DFT results

* rhombohedral TiSc₂CaO₆ [R3̄, no. 148]: r2SCAN volume of the conventional unit cell (hexagonal axes, 30 atoms) 395.2 Å³
* cubic K₂RbP [Fm3̄m, no. 225]: LDA volume of the conventional unit cell (16 atoms) 467.1 Å³
* MgCd5S4Te2 [Cm]: r2SCAN cell volume (Z = 2) 671.9 Å³, volume per atom 28.00 Å³
* orthorhombic CoMnB₂ [Pmma, no. 51]: r2SCAN volume of the conventional unit cell (Z = 2) 64.48 Å³, volume per atom 8.060 Å³
* monoclinic La₂NiMnO₆ (lanthanum nickel manganite) [P2₁/c, no. 14]: r²SCAN+U unit cell volume 233.6 Å³, number of formula units Z 2
* rhombohedral NaMnC₃N₃ [R3̄, no. 148]: r2SCAN cell volume V (hexagonal axes, Z = 6) 697.9 Å³
* trigonal Rh₂Eu₃H₁₂ [P3̄m1, no. 164]: r2SCAN conventional cell volume 187.2 Å³, number of atoms in the cell 17
* tetragonal Ta₅H₄S₂ [I4/mmm, no. 139]: r2SCAN unit cell volume (Z = 2) 257.0 Å³, volume per atom 11.68 Å³
* monoclinic Ti₂CaO₄ [C2/m, no. 12]: r²SCAN+rVV10 volume of the conventional unit cell (Z = 2) 168.4 Å³, volume per atom 12.03 Å³
* AuPS2 [Pm]: r²SCAN+rVV10 cell volume 87.64 Å³, number of formula units Z 1, volume per atom 21.91 Å³
* triclinic BiBeH₂BO₅ [P1, no. 1]: r²SCAN+rVV10 unit-cell volume (Z = 1) 92.70 Å³, volume per atom 9.270 Å³
* orthorhombic Ga₄Na₉ [Cmcm, no. 63]: PBEsol unit-cell volume 1343 Å³, number of atoms in the cell 52, volume per atom 25.82 Å³
* cubic InPtTiLi [F4̄3m, no. 216]: PBEsol unit cell volume (16 atoms) 248.7 Å³
* tetragonal ordered Ba₀.₂₅Sr₀.₇₅S [P4/mmm, no. 123]: r2SCAN volume of the conventional unit cell 232.8 Å³, number of atoms in the cell 8
* tetragonal Tl₂SbBi [I4̄2d, no. 122]: LDA unit cell volume 597.2 Å³, number of formula units Z 4
* orthorhombic Mn₂BaKO₅ [Immm, no. 71]: r2SCAN cell volume (Z = 2) 239.8 Å³
* monoclinic Zr₄HfC₄ [P2/c, no. 13]: r2SCAN cell volume V 1040 Å³, number of atoms in the cell 72
* rhombohedral WScN₃ [R3̄, no. 148]: r2SCAN unit-cell volume (hexagonal axes, Z = 6) 349.8 Å³
* tetragonal CdLi₂I₄ [I4̄2m, no. 121]: LDA+SOC cell volume 462.3 Å³, number of formula units Z 2, volume per atom 33.02 Å³
* tetragonal Li₂Te (lithium telluride) [P4/nmm, no. 129]: LDA unit cell volume (6 atoms) 119.8 Å³, volume per atom 19.97 Å³
* tetragonal YOF (yttrium oxyfluoride) [P4/nmm, no. 129]: PET-OMat-S (machine-learned potential) unit cell volume 71.35 Å³, number of atoms in the cell 6, volume per atom 11.89 Å³
* K2S [Fm-3m]: r²SCAN+rVV10 unit cell volume 398.4 Å³, number of formula units Z 4
* monoclinic Y₂SiC₂N₆ [C2/m, no. 12]: r2SCAN volume of the unit cell (Z = 2) 293.4 Å³
* Zn3Hg5S8 [Pm]: r2SCAN unit cell volume 375.0 Å³, number of formula units Z 1, volume per atom 23.44 Å³